DFT results

[PET-MAD-S 1.6 (machine-learned potential)] BeHg4STe4 (No. 44): unit cell volume (20 atoms) = 610.0 Å³
[PBEsol] LaPdCdCu (No. 216): unit cell volume = 322.0 Å³, number of atoms in the cell = 16
[optPBE-vdW] Sr2RuGaN (No. 123): unit cell volume = 112.3 Å³, number of formula units Z = 1
[PBEsol] Au3BiTe4 (No. 12): unit cell volume = 419.9 Å³, number of formula units Z = 2
[r²SCAN] CaGa2P2 (No. 194): unit cell volume (10 atoms) = 209.4 Å³
[r²SCAN] SnGe(PO4)2 (C2/m): unit cell volume (24 atoms) = 293.5 Å³
[r²SCAN+U] CaVSi4O10 (No. 130): unit cell volume = 836.5 Å³, number of atoms in the cell = 64
[r²SCAN] Cu3PSe3S (No. 8): unit cell volume (16 atoms) = 313.0 Å³
[r²SCAN] PdVS2 (No. 160): unit cell volume (hexagonal axes, 12 atoms) = 187.9 Å³
[r²SCAN] Zn5In (No. 12): unit cell volume (12 atoms) = 205.8 Å³, volume per atom = 17.15 Å³
[PET-OMAD-S (machine-learned potential)] Sr4Cu6AlGa (No. 42): unit cell volume = 1074 Å³, number of formula units Z = 4
[LDA] NbCdBr4 (No. 12): unit cell volume = 304.1 Å³, number of atoms in the cell = 12
[rVV10] Li2TeI6 (No. 148): unit cell volume (hexagonal axes, 27 atoms) = 943.2 Å³
[PBEsol] TaAl (No. 187): unit cell volume = 33.74 Å³, number of formula units Z = 1, volume per atom = 16.87 Å³
[r²SCAN+U] NaV2Br6 (No. 43): unit cell volume (Z = 8) = 2059 Å³
[PBEsol] In3GaP4 (Cm): unit cell volume = 383.9 Å³, number of atoms in the cell = 16
[PBEsol] CaScNi2As2 (No. 164): unit cell volume = 102.6 Å³, number of formula units Z = 1
[r²SCAN] ScAlO3 (No. 74): unit cell volume = 189.8 Å³, number of formula units Z = 4
[PET-OMAD-S (machine-learned potential)] Ca2N (R-3m): unit cell volume (hexagonal axes, Z = 3) = 223.0 Å³
[SCAN] karrooite (MgTi2O5): unit cell volume = 360.3 Å³, number of formula units Z = 4
[r²SCAN] C8N4H24BrCl (No. 4): unit cell volume (Z = 2) = 676.1 Å³, volume per atom = 8.897 Å³
[r²SCAN+rVV10] C13H10AgF3N4O3S (No. 2): unit cell volume = 750.4 Å³, number of formula units Z = 2
[PBEsol] ordered Ta0.5Nb0.5C (No. 123): unit cell volume (4 atoms) = 43.93 Å³
[SevenNet-0 (machine-learned potential)] In2PAs (P-4m2): unit cell volume = 111.0 Å³, number of formula units Z = 1, volume per atom = 27.74 Å³
[rSCAN] rock salt SnSe: unit cell volume = 217.2 Å³, number of formula units Z = 4
[r²SCAN] RbCuNpS3 (No. 63): unit cell volume = 600.7 Å³, number of atoms in the cell = 24, volume per atom = 25.03 Å³
[HSE06] GaPO4 (No. 13): unit cell volume = 484.6 Å³, number of atoms in the cell = 36, volume per atom = 13.46 Å³
[PBEsol] Pd4GeSi3 (R3): unit cell volume (hexagonal axes) = 345.1 Å³, number of atoms in the cell = 24, volume per atom = 14.38 Å³
[r²SCAN] Ba2LuOsO6 (No. 225): unit cell volume (40 atoms) = 574.4 Å³, volume per atom = 14.36 Å³
[MACE-MPA-0 (machine-learned potential)] Fe4N (No. 215): unit cell volume (5 atoms) = 54.60 Å³
[r²SCAN] Nb6MnCu (No. 139): unit cell volume (16 atoms) = 269.1 Å³
[vdW-DF3-opt2] beta-InSe (No. 194): unit cell volume (Z = 4) = 237.9 Å³